Zr₄NiGe in No. 97, (100) face, 9.7 Å thick layer; HSE06; calculated energy gap: 0.00 eV
Mg₃PN in No. 127; r2SCAN; Vzz at the P nucleus: -0.61 ×10²¹ V/m²; asymmetry parameter η of the P EFG tensor: 0.04; Vzz at the N nucleus: -0.21 ×10²¹ V/m²; asymmetry parameter η of the N EFG tensor: 0.00; magnitude of the N quadrupole coupling constant: 0.102 MHz; position of the highest-frequency peak in the nitrogen NQR spectrum: 0.077 MHz
CaAgIn in No. 44; r2SCAN; mean atoms-in-molecules (AIM) basin volume for Ca: 15.4 Å^3; mean atoms-in-molecules (AIM) basin volume for Ag: 28.7 Å^3; mean atoms-in-molecules (AIM) basin volume for In: 30.7 Å^3
Rb2KRhH6 in Fm-3m; r2SCAN; ∂Eg/∂p: 92.2 meV/GPa; calculated volume deformation potential of the band gap aV: -2.44 eV; calculated hydrostatic deformation potential of the lowest direct gap (dE/d ln V): -2.61 eV; hydrostatic bulk modulus: 26.5 GPa
Y₃Fe₈Co in No. 166; r2SCAN; cobalt site moment: 1.63 Bohr magnetons
LuPb2 in I4/mmm, (101) surface, 3.6 Å film; r2SCAN; mean nearest-neighbor separation: 3.274 Å; z_max − z_min of the slab's atomic positions: 2.407 Å; separation of the closest pair of atoms: 3.220 Å
YCuSnSe₃ in No. 11, calculated at 300 K; r2SCAN; κL along a: 1.5 W m-1 K-1; lattice thermal conductivity κl in the b direction: 1.2 W m-1 K-1; κph ∥ c: 0.93 W m-1 K-1
La₂NiAl₆Si₄ in No. 166; r2SCAN; resistivity–mean free path product along the worst axis: 73.5 ×10⁻¹⁶ Ω m²
CsKAuSb in No. 11; HSE06; calculated smallest direct gap: 1.30 eV; calculated band gap with SOC: 1.12 eV; calculated direct band gap with SOC: 1.23 eV
ordered Hf₀.₅Zr₁.₅TaN₃ in No. 187; r2SCAN; DOS near EF (about ±0.4 eV): 0.352 states/eV per atom
MgRuIrO6 in P-31c; r2SCAN; NN Ir–O separation: 1.95 Å; NN Ru–O separation: 1.95 Å; NN Mg–O separation: 2.01 Å
Cs₂ScTe₃ in No. 63; r2SCAN+rVV10; visible light transmission (VLT) through a 10 nm film: 84 %; width of the hyperbolic region: 1.43 eV; mean ε2 over 800–2500 nm (interband only, no Drude term): 0.15
amorphous Al2SiO5, P on Si's site; HSE06 (remark: this method failed its lab check; a learned potential made the glass; HSE06 spreads holes too much in silica); standard deviation of the thermodynamic transition level ε(+1/0) with respect to the VBM, over sites: 0.51 eV; standard deviation of the thermodynamic transition level ε(0/-1) with respect to the VBM, over sites: 0.56 eV; standard deviation of the thermodynamic transition level ε(+1/-1) with respect to the VBM, over sites: 0.35 eV
Cd₂Sn₃O₈ in No. 12; r2SCAN; calculated smallest direct gap: 1.88 eV; calculated band gap with SOC: 1.88 eV
Ti₅Ru₄Zn in No. 123, neutral vacancy on the Ti sublattice (V_{Ti}) (site 1 of 3), 40-site supercell; HSE06; DOS near EF (about ±0.4 eV): 0.297 states/eV per atom
amorphous Fe60Co28Zr12; r2SCAN (remark: a learned potential made the glass; this method failed its lab check); vibrational contribution to the thermal conductivity at 300 K: 0.83 W m-1 K-1
LaAu4InAl2 in R-3m; r2SCAN; unscreened intraband plasma energy: 5.12 eV; minimum Drude plasma frequency over polarization directions: 2.92 eV; first (lowest) plasmon energy: 12.45 eV; absorptance averaged over the solar spectrum in the opaque limit: 34 %; visible light transmission (VLT) through a 10 nm film: 15 %; width of the hyperbolic region: 0.00 eV
ZrS2 on MoSe2; HSE06 with r2SCAN's spin-orbit shift; calculated energy gap of the bottom layer: 1.79 eV; calculated energy gap of the top layer: 1.98 eV
ScIn₃Se₄Te₂ in No. 8; PET-OMat-S+D3(BJ) (machine-learned potential); ΔHf: -0.67 eV atom⁻¹
rubidium hexafluorosilicate in No. 225, (111) face, terminated by Rb over 3 F, from the bulk band edges; r2SCAN; VBM depth below vacuum: 8.11 eV
Mg₂BeSiB₂C₂ in No. 156; r2SCAN; net magnetic moment μ: 0.00 μB per atom
Ni₃Pd₂Pt₆ in No. 2; r2SCAN; DOS at the Fermi level (SOC included): 0.96 per eV per atom
Ca2Pt2Ga in Immm; PET-MAD-S 1.6 (machine-learned potential) (remark: without LO-TO splitting); highest-frequency Γ mode without LO–TO splitting: 217 cm-1
indium monotelluride in No. 225; r2SCAN+rVV10; intensity reflection coefficient at 450 nm: 59 %; intensity reflection coefficient at 550 nm: 47 %; intensity reflection coefficient at 633 nm: 29 %; intensity reflection coefficient at 650 nm: 25 %
Mg₂CdTe₃ in No. 36; vdW-DF3-opt1; calculated energy gap: 1.82 eV
HfNi₂As₂ in No. 164, (11-20) face, 7.9 Å thick layer; HISS; DOS near EF (about ±0.2 eV): 0.314 states/eV per atom
zinc aluminum selenide in No. 82, Se-on-Zn antisite (Se_{Zn}); r2SCAN with HSE06 band edges (remark: further charges may be stable); number of unpaired spins in charge state +2: 0.00; number of unpaired spins in charge state +1: 1; number of unpaired spins in charge state 0: 0.00; number of unpaired spins in charge state -2: 0.00
NiPd₂Pt in No. 12; r2SCAN; ratio of absorption cross-section to particle volume for a small sphere suspended in water at wavelengths of 400 to 700 nm: 14 μm²/μm³; ratio of absorption cross-section to particle volume for a small sphere suspended in water at wavelengths of 700 to 1350 nm: 3.0 μm²/μm³
Mg₅CdO₆ in No. 12, (111) face, terminated by Mg₂O over O; r2SCAN; perpendicular relaxation of the outermost magnesium atoms away from the slab's central plane: -0.14 Å; perpendicular relaxation of the outermost oxygen atoms away from the slab's central plane: 0.02 Å
Ni₃Ge₄ in No. 12, (001) face, terminated by NiGe over Ge; r2SCAN; surface formation energy: 1.27 J/m^2
Cs₂KMnF₆ in No. 225; MS2; net magnetic moment μ: 0.40 μB per atom
MnRu₂ in No. 12; r2SCAN (remark: metallic, and in good metals electrons carry most of the heat); Pugh's ratio B/G: 1.66; longitudinal sound velocity: 5.97 km/s; vt: 3.45 km/s; Debye velocity: 3.83 km/s; ΘD: 479 K; lower limit of lattice thermal conductivity: 1.3 W m-1 K-1